{"compound": "In2Rh3V", "space_group": "P4/mmm", "method": "r²SCAN", "B0 [GPa]": 185}
{"compound": "CdHg2SSe2", "space_group": "Imm2", "method": "r²SCAN+rVV10", "calculated energy gap [eV]": 0.00}
{"compound": "BGa2InP4", "space_group": "Pm", "system": "with the lattice vectors of InGa2BAs4", "method": "WC", "calculated minimum direct energy gap [eV]": 0.302}
{"compound": "HfGe2", "space_group": "Cmcm", "method": "linear response in r²SCAN", "r2SCAN electron-phonon coupling strength": 0.33}
{"compound": "AgBaPd2", "space_group": "R-3m", "method": "r²SCAN", "5p orbital population per Ba atom (occupied states)": 6.0, "band center ε_5p − EF of occupied Ba states [eV]": -13.76, "4d orbital population per Pd atom (occupied states)": 9.6, "band center ε_4d − EF of occupied Pd states [eV]": -2.38, "4d orbital population per Ag atom (occupied states)": 9.8, "band center ε_4d − EF of occupied Ag states [eV]": -4.60}
{"compound": "Cu3S2Se2V", "space_group": "Cmm2", "method": "r²SCAN with spin–orbit coupling", "remark": "The undoped crystal's own electrons and holes change the coefficient by 10 μV/K or more up to 10¹⁸ per cm³ at 900 K, and the second set's often at heavier doping and lower temperature too. Those values hang on the gap, and on giving electrons and holes the same relaxation time. r2SCAN usually makes a gap too narrow. HSE06 gives these bands a gap of 1.77 eV", "a-axis Seebeck coefficient αa (undoped, T = 600 K) [μV/K]": 545, "a-axis Seebeck coefficient αa (undoped, T = 900 K) [μV/K]": 436, "undoped b-axis Seebeck coefficient at 600 K [μV/K]": 573, "undoped b-axis Seebeck coefficient at 900 K [μV/K]": 466, "undoped c-axis Seebeck coefficient at 600 K [μV/K]": 554, "undoped c-axis Seebeck coefficient at 900 K [μV/K]": 455}
{"compound": "Co3Si", "space_group": "Cmcm", "method": "r²SCAN", "calculated energy gap [eV]": 0.00, "expt.": "Co3Si (phase not stated): band gap 0 eV (metallic, no gap)"}
{"compound": "CLaN2O2Y", "space_group": "P3m1", "method": "r²SCAN", "remark": "signs depend on the cell's orientation", "piezoelectric stress constant (e15) [C/m²]": 0.04, "piezoelectric stress constant (e22) [C/m²]": -0.08, "piezoelectric stress constant (e31) [C/m²]": -0.01, "piezoelectric stress constant (e33) [C/m²]": -0.14}
{"compound": "CLa2P", "space_group": "P1", "system": "(1 0 0) surface, top layer P, then La and La and, on the other side, top layer La, then La and CP", "method": "r²SCAN", "average surface energy [J/m2]": 0.90, "average isotropic surface stress (positive = tensile) [N/m]": 0.9}
{"compound": "MgPtSi", "space_group": "F-43m", "method": "PBEsol", "density of states within about 0.2 eV of the Fermi energy [states/eV per atom]": 0.442, "average electron speed at the Fermi level [10⁵ m/s]": 8.877, "modulus of rigidity (Hill average) [GPa]": 31.10, "E_VRH [GPa]": 86.00, "C11 [GPa]": 165.1, "C12 [GPa]": 100.2}
{"compound": "RuSc6Zn5", "space_group": "Cmmm", "system": "Ru-99 Moessbauer spectrometry", "method": "r²SCAN", "Ru Mössbauer isomer shift with respect to ruthenium metal [mm/s]": 0.07, "signed quadrupole coupling constant (QCC) of Ru [mm/s]": -0.02}
{"compound": "Cu2Ga2SSe3", "space_group": "C2", "method": "HSE06", "distance from sulfur to the closest atom in its first coordination shell [Å]": 2.306}
{"compound": "Ba2F24PV3", "space_group": "R32", "system": "start: r²SCAN", "method": "GW (G₀W₀@r²SCAN)", "calculated energy gap [eV]": 7.99}
{"compound": "MgGaAlO4", "space_group": "Imma", "system": "(001) surface", "method": "r²SCAN", "valence band maximum below the vacuum level [eV]": 8.38}
{"compound": "Cs3F6Y", "space_group": "I4/mmm", "method": "r²SCAN", "energy above the convex hull [meV per atom]": 82, "energy of cohesion [eV per atom]": 4.64, "density ρ [g/cm^3]": 3.95}
{"compound": "Al5C3N", "space_group": "P63mc", "system": "V_{N}× defect, N-rich", "method": "r²SCAN", "formation energy E_f [eV]": 5.18}